According to DFT-r2SCAN, Ti3MnRh2Ga3 (P-62m) has a second-order elastic constant C11 of 307 GPa, a second-order elastic constant C12 of 138 GPa, a second-order elastic constant C13 of 105 GPa, a second-order elastic constant C33 of 251 GPa and a second-order elastic constant C44 of 56.5 GPa.

According to DFT-r2SCAN, CrFeB (Ima2) has a second-order elastic constant C11 of 382 GPa, a second-order elastic constant C12 of 117 GPa, a second-order elastic constant C13 of 127 GPa, a second-order elastic constant C22 of 435 GPa, a second-order elastic constant C23 of 94.1 GPa and a second-order elastic constant C33 of 411 GPa.

According to r2SCAN+rVV10, Y2As (Pnma) has a second-order elastic constant C11 of 117 GPa, a second-order elastic constant C12 of 48.0 GPa, a second-order elastic constant C13 of 53.0 GPa, a second-order elastic constant C22 of 134 GPa, a second-order elastic constant C23 of 27.9 GPa and a second-order elastic constant C33 of 89.0 GPa.

According to r2SCAN+U, LaCr(PO4)2 (P-3) has a second-order elastic constant C11 of 128 GPa, a second-order elastic constant C12 of 6.6 GPa, a second-order elastic constant C13 of 60.6 GPa, a second-order elastic constant C33 of 191 GPa, a second-order elastic constant C44 of 78.9 GPa and a second-order elastic constant C14 of 19.8 GPa.

According to DFT-r2SCAN, La2CoSn2 (C2/m) has a second-order elastic constant C44 of 49.2 GPa, a second-order elastic constant C55 of 21.5 GPa, a second-order elastic constant C66 of 38.5 GPa, a second-order elastic constant C15 of -10.5 GPa, a second-order elastic constant C25 of -6.8 GPa and a second-order elastic constant C35 of -22.5 GPa.

At the DFT-r2SCAN level, Hf2IrSi2 (P4/mbm) shows a second-order elastic constant C11 of 372 GPa, a second-order elastic constant C12 of 139 GPa, a second-order elastic constant C13 of 125 GPa, a second-order elastic constant C33 of 282 GPa, a second-order elastic constant C44 of 129 GPa and a second-order elastic constant C66 of 141 GPa.

At the DFT-r2SCAN level, Hf2MnZn (P4/mmm) shows a second-order elastic constant C11 of 258 GPa, a second-order elastic constant C12 of 82.7 GPa, a second-order elastic constant C13 of 103 GPa, a second-order elastic constant C33 of 194 GPa, a second-order elastic constant C44 of 69.9 GPa and a second-order elastic constant C66 of 72.0 GPa.

According to r2SCAN+rVV10, Sb4Te2Se (R-3m) has a second-order elastic constant C11 of 86.5 GPa, a second-order elastic constant C12 of 23.7 GPa, a second-order elastic constant C13 of 22.1 GPa, a second-order elastic constant C33 of 30.9 GPa, a second-order elastic constant C44 of 22.1 GPa and a second-order elastic constant C14 of -12.4 GPa.

At the DFT-r2SCAN level, Ac2Sn2O7 (Fd-3m) shows a second-order elastic constant C11 of 250 GPa, a second-order elastic constant C12 of 120 GPa and a second-order elastic constant C44 of 85.7 GPa.

At the r2SCAN+rVV10 level, Ba4BiSbO (I4mm) shows a second-order elastic constant C11 of 67.7 GPa, a second-order elastic constant C12 of 22.9 GPa, a second-order elastic constant C13 of 20.6 GPa, a second-order elastic constant C33 of 54.8 GPa, a second-order elastic constant C44 of 17.6 GPa and a second-order elastic constant C66 of 26.7 GPa.

At the r2SCAN+rVV10 level, CaLa2Se4 (P2/m) shows a second-order elastic constant C11 of 86.8 GPa, a second-order elastic constant C12 of 23.8 GPa, a second-order elastic constant C13 of 28.3 GPa, a second-order elastic constant C22 of 86.3 GPa, a second-order elastic constant C23 of 24.3 GPa and a second-order elastic constant C33 of 53.8 GPa.

At the r2SCAN+U level, Mg2VO3 (Immm) shows a second-order elastic constant C11 of 326 GPa, a second-order elastic constant C12 of 80.3 GPa, a second-order elastic constant C13 of 96.1 GPa, a second-order elastic constant C22 of 350 GPa, a second-order elastic constant C23 of 85.4 GPa and a second-order elastic constant C33 of 358 GPa.